Calculated properties

Within r2SCAN+rVV10, Fr₆PtS₂ (No. 164) is found to have a magnetic moment per atom of 0.00 μB per atom.
FeAl3 (P42/mnm) was studied in DFT-r2SCAN, where its magnetic moment per atom equals 0.00 μB per atom.
wurtzite BP (-1.2% (112̄0) biaxial strain) was studied in PBEsol on HSE06 bands+SOC, where its mean in-plane hole mobility at 300 K (plane of strain) equals 3912 cm²/Vs. Experiment gives unstrained BP (F-43m) a hole mobility of 70 cm²/(V s) (300 K).
Zr₃Pt₄Sb₄ (No. 215) was studied in DFT-HSE06, where its theoretical smallest direct band-gap energy Eg,dir equals 1.69 eV.